First-principles data

Within TASK, trigonal ordered LiNbSe₁.₅S₀.₅ [P3m1, #156] is found to have a hole mass (harmonic mean over directions) of 0.596 m_e. Bi2Sn3S6 [C2/m] was studied in r2SCAN+rVV10, where its energy above hull equals 43 meV/atom, its cohesive energy equals 3.53 eV/atom, its density equals 5.73 g/cm³ and its formation energy with spin-orbit coupling equals -0.387 eV/atom. Within HSE06 + SOC, holes in monoclinic InAl₂Sb₃ [Cc, #9] is found to have a Seebeck coefficient at 900 K (doping 1e+18 per cm³) of 579 μV/K, a Seebeck coefficient at 900 K (doping 1e+19 per cm³) of 383 μV/K, a Seebeck coefficient at 900 K (doping 1e+20 per cm³) of 198 μV/K and a Seebeck coefficient at 900 K (doping 1e+21 per cm³) of 77 μV/K. Within r2SCAN, monoclinic Ca₆Au₃Zn [P2₁/m, #11] is found to have a field gradient Vzz (Zn) of -0.44 ×10²¹ V/m², a quadrupole coupling size (Zn) of 1.31 MHz and a highest NQR line (Zn) of 0.393 MHz. monoclinic Ga₃OCl₅ [P2₁/c, #14] was studied in r2SCAN+rVV10, where its density equals 2.85 g/cm³, its energy above competing phases equals 49 meV/atom and its cohesive energy equals 3.44 eV/atom. crystalline Hf3ZrC4 on amorphous HfO2 with 4.5 O/nm² between them was studied in r2SCAN (remark: a learned potential made the glass; this method failed its lab check), where its effective work function equals 3.387 eV. Within r2SCAN, trigonal NaLiZnS₂ [P3m1, #156] is found to have a static dielectric constant of 8.9. Within r2SCAN shifted to the HSE06 gap + SOC, beta-SDU is found to have a refractive index at long wavelengths of 1.95, an electronic permittivity of 3.81, a refractive index at 589 nm of 2.01, a birefringence at long wavelengths of 0.060, a birefringence at 589 nm of 0.043 and a Abbe number of 21. rhombohedral KNF₆ [R3̄m, #166] was studied in HSE06, where its calculated least direct gap equals 4.43 eV and its calculated band gap with spin-orbit coupling equals 4.32 eV. Within r2SCAN + SOC, ErZnAsO [P4/nmm] is found to have a undoped Seebeck coefficient (a, 900 K) of 460 μV/K and a undoped Seebeck coefficient (c, 900 K) of -469 μV/K. Within HSE06 + SOC, holes in titania(B) [C2/m, #12] (remark: The holes are so heavy that they may hop rather than move in bands, which the calculation assumes) is found to have a highest power factor over relaxation time (300 K) of 16 ×10¹⁰ W/(m K² s), a highest power factor over relaxation time (600 K) of 27 ×10¹⁰ W/(m K² s) and a highest power factor over relaxation time (900 K) of 29 ×10¹⁰ W/(m K² s). cubic ThRhSb [F4̄3m, #216] was studied in r2SCAN, where its magnetic moment equals 0.00 μB per atom. Within r2SCAN+rVV10 with HSE06 band edges, the cubic NaCl (110)/hexagonal InGaO₃ (112̄0) heterointerface, fit 2 is found to have a valence offset (film less substrate) of -1.07 eV and a conduction offset (film less substrate) of 2.32 eV. Within r2SCAN, tetragonal Ti₂Co₅AlB₂ [P4/mbm, #127] is found to have a states at the Fermi level per eV per atom of its element (Ti 3d) of 0.66, a states at the Fermi level per eV per atom of its element (Co 3d) of 0.40, a states at the Fermi level per eV per atom of its element (Al 3p) of 0.12 and a states at the Fermi level per eV per atom of its element (B 2p) of 0.10. orthorhombic Tl₂PdBr₂Cl₂ [Cmmm, #65] was studied in r2SCAN + SOC, where its valence spin splitting equals 0.00 meV, its valence spin splitting coefficient α equals 0.00 eV Å, its conduction spin splitting equals 0.00 meV and its conduction spin splitting coefficient α equals 0.00 eV Å. monoclinic potassium hexachloromolybdate(IV) [C2/m, #12] was studied in r2SCAN+U+rVV10, where its electrons per atom (filled shells, K 3p) equals 6.0, its band centre from the valence band top (filled shells, K 3p) equals -12.00 eV, its electrons per atom (filled shells, Mo 4d) equals 4.4, its electrons per atom (filled shells, Cl 3p) equals 5.5 and its band centre from the valence band top (filled shells, Cl 3p) equals -2.08 eV.